[DFT-PBEsol] CaMg2Cu3 in P4/mmm: compression modulus = 61 GPa